1. Sn4PtNi3Sr2 (space group P-4m2, No. 115): r2SCAN ε″ (interband, 3 eV) 7.4, ε″ (interband, 5 eV) 6.9